* indium aluminum phosphide (In<sub>2</sub>AlP<sub>3</sub>) (space group #119): GFN1-xTB (tight binding) volume of the unit cell (Z = 2) 294.7 Å³
* calcium gold silicide (CaAu<sub>2</sub>Si<sub>2</sub>) (space group #139): DFT-r2SCAN cell volume (10 atoms) 188.6 Å³
* Ti-Pd-Pt compound Ti<sub>6</sub>PdPt (space group #200): DFT-r2SCAN unit cell volume (Z = 1) 128.3 Å³
* ThSnCl6 (space group P-31c): r²SCAN+rVV10 cell volume V 485.8 Å³, number of atoms in the cell 16
* zinc-blende boron phosphide (space group #216): DFT (LDA) unit cell volume 90.54 Å³, number of atoms in the cell 8, volume per atom 11.32 Å³
* Ra11VO13 (space group P4/mmm): r²SCAN+U cell volume V 1074 Å³, number of formula units Z 2
* Zr-Cu-Cd compound ZrCu<sub>4</sub>Cd (space group #216): HSE12 volume of the conventional unit cell (24 atoms) 350.7 Å³
* magnesium nickel silicide (MgNi<sub>4</sub>Si<sub>6</sub>) (space group #121): DFT-r2SCAN unit cell volume (22 atoms) 299.2 Å³
* VTe<sub>2</sub>I<sub>2</sub> (space group #12): r²SCAN+D4 conventional cell volume (Z = 4) 667.4 Å³
* manganese silver oxide (MnAg<sub>11</sub>O<sub>2</sub>) (space group #164): DFT-r2SCAN cell volume (14 atoms) 221.3 Å³, volume per atom 15.81 Å³
* ScRbGeSe<sub>3</sub> (space group #11): r²SCAN+rVV10 cell volume (12 atoms) 337.9 Å³
* ZnCdIn2Al2O8 (space group Imm2): MACE-MPA-0 (machine-learned potential) unit cell volume (28 atoms) 337.3 Å³